We ran PBE on VPt [Pm-3m] and found that its cell volume is 30.50 Å³ and its number of formula units Z is 1.

When CdSiAsP [I212121] is calculated with optB86b-vdW, the conventional cell volume (Z = 4) is 364.9 Å³.

We ran r2SCAN on Ti3Co2Ag [P4/mmm] and found that its unit-cell volume (Z = 1) is 87.66 Å³.

When MgCr4VS8 [P2/m] is calculated with r2SCAN, the unit cell volume is 242.9 Å³ and the number of atoms in the cell is 14.

We ran r2SCAN on tetragonal BaHoNi2O6 [P4/mmm, #123] and found that its unit cell volume (Z = 1) is 109.4 Å³.

We ran PBE0 on rhombohedral NaOCN (sodium cyanate) [R3m, #160] and found that its unit cell volume (hexagonal axes, 12 atoms) is 173.5 Å³.

We ran PET-OMat-S (machine-learned potential) on cubic Ti3NbN [Pm-3m, #221] and found that its volume of the conventional unit cell is 73.28 Å³, its number of formula units Z is 1 and its volume per atom is 14.66 Å³.

When B2NP [R3m] is calculated with MS0, the unit-cell volume (hexagonal axes) is 209.4 Å³ and the number of formula units Z is 6.

We ran HSE06 on tetragonal FrRb3Se2 [P-4m2, #115] and found that its cell volume V is 277.5 Å³ and its number of atoms in the cell is 6.

When orthorhombic KMnI3 [Pnma, #62] is calculated with HSE06, the cell volume V (Z = 4) is 743.4 Å³.

We ran r2SCAN+D4 on GdBi [Fm-3m] and found that its unit-cell volume (Z = 4) is 257.4 Å³.

We ran r2SCAN+rVV10 on monoclinic Rb2HoPuTe4 [P2/m, #10] and found that its volume of the unit cell is 299.5 Å³ and its number of atoms in the cell is 8.

When cubic double perovskite Sr2MnTeO6 is calculated with HSE06 (remark: not the ground state), the conventional cell volume is 520.7 Å³, the number of formula units Z is 4 and the volume per atom is 13.02 Å³.

We ran PBEsol on orthorhombic ScTaO4 (scandium orthotantalate) [Pnc2, #30] and found that its volume of the unit cell is 139.2 Å³ and its number of formula units Z is 2.

We ran r2SCAN+D3(BJ) on Sc2S2BrI [Pmm2] and found that its unit cell volume is 164.6 Å³ and its number of formula units Z is 1.

When cubic Mn3Cr5Co4Ge4 [P-43m, #215] is calculated with PBEsol (remark: doubtful), the unit cell volume (16 atoms) is 185.3 Å³.

We ran r2SCAN+rVV10 on Sc3Zr2 [Cmcm] and found that its unit cell volume is 476.4 Å³, its number of formula units Z is 4 and its volume per atom is 23.82 Å³.

When orthorhombic GaTeBr [Pnnm, #58] is calculated with r2SCAN+D4, the cell volume (Z = 4) is 375.6 Å³.

We ran HSE06+D3 on orthorhombic GeS [Pnma] and found that its volume of the conventional unit cell (8 atoms) is 169.6 Å³ and its volume per atom is 21.20 Å³.

We ran PET-OMAD-S (machine-learned potential) on orthorhombic Ta2NbP3 [Amm2, #38] and found that its unit cell volume (Z = 2) is 185.7 Å³.

We ran r2SCAN+U+rVV10 on monoclinic BiCuF6 [C2/m, #12] and found that its volume of the conventional unit cell is 195.8 Å³ and its number of atoms in the cell is 16.

We ran SevenNet-0+D3(BJ) (machine-learned potential) on AsOF [Cc] and found that its unit-cell volume (Z = 4) is 193.3 Å³.

We ran MACE-MPA-0 (machine-learned potential) on orthorhombic Cd3SnS2Se2 [Pmm2, #25] and found that its cell volume is 186.2 Å³ and its number of formula units Z is 1.

We ran HSE06 on triclinic Ba4Ge2N4Br2ICl [P1, #1] and found that its conventional cell volume is 407.4 Å³ and its number of formula units Z is 1.

We ran r2SCAN on orthorhombic TiMoPtCu [Pmmm, #47] and found that its unit cell volume (Z = 1) is 57.55 Å³ and its volume per atom is 14.39 Å³.

We ran PBEsol on half-Heusler TiCoAs [F-43m] and found that its unit cell volume is 169.8 Å³ and its number of atoms in the cell is 12.

When orthorhombic FeNbO4 (ferric niobate) [Pmmn, #59] is calculated with r2SCAN+U, the conventional cell volume (24 atoms) is 267.4 Å³.

We ran PBEsol on Zr8Fe3Pt [C222] and found that its unit cell volume is 444.5 Å³, its number of atoms in the cell is 24 and its volume per atom is 18.52 Å³.

We ran r2SCAN on cubic tricopper nitride and found that its conventional cell volume is 54.32 Å³, its number of atoms in the cell is 4 and its volume per atom is 13.58 Å³.

When orthorhombic In15RhMo8O48 [Cmm2, #35] is calculated with r2SCANh, the cell volume V (Z = 2) is 1738 Å³ and the volume per atom is 12.07 Å³.

We ran PBEsol on monoclinic NaLiV2Se4 [C2/m, #12] and found that its volume of the conventional unit cell is 278.5 Å³, its number of atoms in the cell is 16 and its volume per atom is 17.41 Å³.

When Ti3Si [Pm-3n] is calculated with PBEsol, the unit cell volume (Z = 2) is 120.5 Å³.